Calculated properties

Ga2AlP2As (space group No. 164) / GFN1-xTB (tight binding) / compression modulus 79 GPa
Ca3InO (space group Pm-3m) / r²SCAN / compression modulus 54 GPa
Zr3Ni4As4 (space group No. 6) / r²SCAN / compression modulus 144 GPa
Y2Rh3Ge5 (space group No. 72) / r²SCAN / compression modulus 136 GPa
BaIr3Zn2 (space group No. 191) / r²SCAN / compression modulus 150 GPa
Hf4Al3 (space group No. 191) / r²SCAN / compression modulus 123 GPa
Sc6CuAl3 (space group No. 12) / r²SCAN / compression modulus 78 GPa
RbGdP4O12 (space group P21/c) / r²SCAN / compression modulus 61 GPa